First-principles data

IrFeRbO6 [#5]
functional: r2SCAN+U
enthalpy of formation: -1.10 eV/atom

anatase TiO2 [I41/amd], N on O's site next to interstitial H
functional: hybrid DFT (HSE06)
remark: the host may rearrange around N_O–H_i(+8); N_O–H_i(+8) may not be converged; the host may rearrange around N_O(+7); N_O(+7) may not be converged
E_bind (Fermi level at the host's own trapped hole's level, isolated defects minus complex): -0.44 eV

In2S3 [#36]
functional: DFT (r2SCAN)
remark: signs depend on the cell's orientation
NLO coefficient d33: 7.84 pm/V
NLO coefficient d32: -7.02 pm/V
NLO coefficient d31: -0.56 pm/V

Rb2PbZnO4 [I-4]
functional: DFT (r2SCAN)
electron effective mass in the ab plane: 0.46 m0
electron effective mass along [001]: 0.38 m0